First-principles data

HfIrAu2 (P4/mmm) | hybrid DFT (HSE06) | calculated E$_{gap}$: 0.00 eV
Sr2Ir2O7 (Fd-3m) | hybrid DFT (HSE06) | calculated E$_{gap}$: 0.00 eV
SrCF (No. 12), (0 1 0) surface plane, 10.2 Å slab | hybrid DFT (HSE06) | calculated E$_{gap}$: 4.48 eV
β-K$_{2}$Te$_{2}$ (No. 194) | GW (G0W0@r²SCAN) | calculated E$_{gap}$: 2.25 eV